Computed values

MS-B86bl predicts that Cs₄Cu₄Se₃Te [Cm, #8] (remark: doubtful: it includes the strain energy of another functional's geometry) has an E_f of -0.70 eV/atom.
r2SCAN gives the Co-Ag-Zn compound Co₂AgZn₃ [Cmmm, #65] an E_f of 0.04 eV/atom.
PBE+D3 predicts that LiBO2 [P21/c] has an E_f of -2.42 eV/atom. In experiments on it, the formation enthalpy is -1019.2 kJ/mol (monoclinic, 298 K).
PBEsol predicts that Ag₄GeSb₃Te₈ [R-3m, #166] has an E_f of -0.08 eV/atom.
PBEsol predicts that the Nb-V-Ir-Au compound NbV₅IrAu [Pmm2, #25] has an E_f of -0.26 eV/atom.
r2SCAN+rVV10 predicts that Tl₅YBr₈ (thallium yttrium bromide) [P1, #1] has an E_f of -1.28 eV/atom.
r2SCAN predicts that the Mg-Ag-Ga compound Mg₁₄AgGa [Amm2, #38] has an E_f of -0.01 eV/atom.
r2SCAN+rVV10 gives ZnB2Se4 [Pban] an E_f of -0.22 eV/atom.
r2SCAN predicts that TbOs₂Si₂ (terbium osmium silicide) [I4/mmm, #139] has an E_f of -0.80 eV/atom.
r2SCAN predicts that MgPd5Se [P4/mmm] has an E_f of -0.43 eV/atom.
PBEsol predicts that Ba₃MoO₆ (barium molybdenum oxide) [R-3, #148] has an E_f of -2.62 eV/atom.
r2SCAN predicts that As₂BaO₈Sn [C2/m, #12] has an E_f of -1.92 eV/atom.
r2SCAN predicts that LuHfTaO₃ (lutetium hafnium tantalum oxide) [P-6, #174] has an E_f of -2.52 eV/atom.
r2SCAN+rVV10 predicts that Rb₂CaCd₂S₄ (rubidium calcium cadmium sulfide) [C2/m, #12] has an E_f of -1.39 eV/atom.
r2SCAN+rVV10 gives Nb₂Ni₃P₄ (niobium nickel phosphide) [Pnma, #62] an E_f of -0.72 eV/atom.
r2SCAN gives Dy₄O₇S₃Si₂ [I4₁/amd, #141] an E_f of -3.19 eV/atom.